First-principles data

At the DFT (r2SCAN) level, rhombohedral Ba₄PtO₆ (barium platinum oxide) (space group R3̄c) shows a centre of the most intense infrared absorption band of 409 1/cm, a maximum IR mode intensity of 2369 km/mol, a combined IR intensity of all vibrational modes of 6666 km/mol and a highest polar longitudinal optical phonon frequency of 522 1/cm.

According to HSEsol, Cd2TeSe (space group P-4m2) has a formation energy of -0.62 eV per atom.